DFT results

According to HSE06, MgCr2O6 [Amm2] has a largest unsigned sphere-projected magnetic moment among chromium sites of 0.87 μB and a largest unsigned sphere-projected magnetic moment among oxygen sites of 0.15 μB.
At the HSE06 level, Cs4(O2)6Cl [No. 204] shows a largest unsigned sphere-projected magnetic moment among oxygen sites of 0.16 μB.
At the HSE06 level, LiFeSiO4 [No. 7] shows a largest unsigned sphere-projected magnetic moment among iron sites of 3.86 μB and a largest unsigned sphere-projected magnetic moment among oxygen sites of 0.14 μB.
At the HSE06 level, NiRhF6 [No. 148] shows a largest unsigned sphere-projected magnetic moment among nickel sites of 1.77 μB and a largest unsigned sphere-projected magnetic moment among rhodium sites of 0.64 μB.
At the HSE06 level, BaCo(SeO3)2 [No. 15] shows a largest unsigned sphere-projected magnetic moment among cobalt sites of 2.55 μB.
According to HSE06, W2NI8 [No. 2] has a largest unsigned sphere-projected magnetic moment among tungsten sites of 0.27 μB and a largest unsigned sphere-projected magnetic moment among nitrogen sites of 0.15 μB.
At the HSE06 level, Mn3OF6 [No. 1] shows a largest unsigned sphere-projected magnetic moment among manganese sites of 4.21 μB, a largest unsigned sphere-projected magnetic moment among oxygen sites of 0.13 μB and a largest unsigned sphere-projected magnetic moment among fluorine sites of 0.11 μB.
At the HSE06 level, K2InVF6 [No. 2] shows a largest unsigned sphere-projected magnetic moment among vanadium sites of 1.54 μB.